Simulation summary

HfTiAgCu (space group P4mm) by r²SCAN -> basal-plane resistivity due to electron-phonon scattering at 300 K 17.32 μΩ-cm, phonon-induced electrical resistivity in the c direction at 300 K 25.03 μΩ-cm, electron-phonon coupling constant λ 0.284, conduction-electron mean free path at 300 K 7.005 nm
RhPd3 (space group I4/mmm), on the lattice of RhCu3 by GGA-PBEsol -> basal-plane resistivity due to electron-phonon scattering at 300 K 6.169 μΩ-cm, phonon-induced electrical resistivity in the c direction at 300 K 8.966 μΩ-cm, electron-phonon coupling constant λ 0.310, conduction-electron mean free path at 300 K 7.773 nm
ScHfN2 (space group P6_3/mmc) by r²SCAN -> basal-plane resistivity due to electron-phonon scattering at 300 K 26.51 μΩ-cm, phonon-induced electrical resistivity in the c direction at 300 K 13.27 μΩ-cm, electron-phonon coupling constant λ 0.468, conduction-electron mean free path at 300 K 6.854 nm
Ta3B2 (space group P4/mbm) by r²SCAN -> basal-plane resistivity due to electron-phonon scattering at 300 K 11.36 μΩ-cm, phonon-induced electrical resistivity in the c direction at 300 K 6.665 μΩ-cm, electron-phonon coupling constant λ 0.206, conduction-electron mean free path at 300 K 17.45 nm